DFT results

At the DFT-r2SCAN level, hexagonal BaPd2Ga intermetallic [P63/mmc] shows a unit cell volume of 189.4 Å³ and a number of atoms in the cell of 8.

According to r2SCAN+rVV10, orthorhombic CsSbTeO6 [Imma] has a unit cell volume of 531.0 Å³ and a number of formula units Z of 4.

According to DFT-PBE, hexagonal tungsten molybdenum nitride WMo2N3 [P63/mmc] has a unit-cell volume (Z = 2) of 122.1 Å³.

According to DFT-PBE, triclinic manganese oxide Mn7O12 [P-1] has a unit cell volume of 199.5 Å³, a number of atoms in the cell of 19 and a volume per atom of 10.50 Å³.

According to DFT-r2SCAN, monoclinic potassium sodium iridium oxide K4Na2Ir2O7 [C2/m] has a unit cell volume of 519.6 Å³ and a number of formula units Z of 2.

At the DFT-r2SCAN level, tetragonal Ca2Zn4Ge3Si [P-4m2] shows a unit-cell volume of 187.8 Å³ and a number of formula units Z of 1.

At the r2SCAN+rVV10 level, rhombohedral cesium strontium tin selenide Cs4SrSn3Se9 [R3] shows a conventional cell volume (hexagonal axes) of 1780 Å³ and a number of atoms in the cell of 51.

According to DFT-r2SCAN, monoclinic Cu2ZnGeTe3S [Cm] has a unit cell volume (16 atoms) of 396.8 Å³ and a volume per atom of 24.80 Å³.

At the r2SCAN+U level, monoclinic barium cobalt oxide Ba2CoO4 [P21/c] shows a unit cell volume of 475.2 Å³ and a number of formula units Z of 4.

According to DFT-HSE06, monoclinic Zr4CO3 [P2/m] has a conventional cell volume (Z = 1) of 97.19 Å³.

According to DFT-r2SCAN, triclinic V13Re2 intermetallic [P-1] has a unit cell volume (15 atoms) of 200.9 Å³ and a volume per atom of 13.39 Å³.

At the DFT-r2SCAN level, LiZnSb [F-43m] shows a cell volume of 255.2 Å³ and a number of formula units Z of 4.

At the DFT-r2SCAN level, rhombohedral Mn7Ge2Sb16 [R-3] shows a volume of the unit cell (hexagonal axes) of 1888 Å³, a number of formula units Z of 3 and a volume per atom of 25.18 Å³.

At the DFT-PBEsol level, orthorhombic chromium nitride Cr4N [Fdd2] shows a unit cell volume (40 atoms) of 408.0 Å³.

According to PET-MAD-S 1.6 (machine-learned potential), tetragonal ZrMo7 intermetallic [P4/mmm] has a volume of the conventional unit cell of 130.6 Å³, a number of atoms in the cell of 8 and a volume per atom of 16.33 Å³.

According to r2SCAN+D4, orthorhombic SiCH5Br [Cmc21] has a volume of the unit cell (Z = 4) of 492.8 Å³.